At the PET-OMAD-S (machine-learned potential) level, Al2S3 (Cc, No. 9) (remark: without LO-TO splitting) shows a highest phonon wavenumber at q = 0 (without LO–TO splitting) of 496 1/cm.
At the PET-OMAD-S (machine-learned potential) level, TaHf3C4 (Pm-3m, No. 221) shows a polycrystalline shear wave velocity of 3.580 km/s and an elastic-constant Debye temperature T_D of 517.5 K.
At the PBE+U level, MnCoCaO5 (P-1, No. 2) shows a maximum on-site magnetic moment of 2.70 μ_B, a saturation magnetic polarisation J_s of 0.00 T and an energy of the lowest non-ferromagnetic order relative to the ferromagnetic state of -18 meV per magnetic atom.
At the r2SCAN+rVV10 level, WZrGe2 (P-6m2, No. 187) shows an atomic volume of 18.4 Å³ per atom.
According to DFT (r2SCAN), ZnRuMg2 (Fm-3m, No. 225) has an E_form of -0.01 eV atom⁻¹.
At the HSE06+D3 level, CaSnI4 (Pmm2) shows a magnetization M of 0.00 Bohr magnetons per atom.
At the DFT (PBEsol) level, YInSc2N4 (R-3m, No. 166) shows a hole eff. mass (directional harmonic avg.) of 0.403 m_0.
At the DFT (r2SCAN) level, cubic double perovskite ReCaBa2O6 shows a density of 6.75 g cm⁻³, an E_compound − E_competing phases of -67 meV atom⁻¹, a crystal binding energy relative to isolated atoms of 5.85 eV atom⁻¹ and a total density of states (TDOS) at E_F of 0.35 per eV per atom.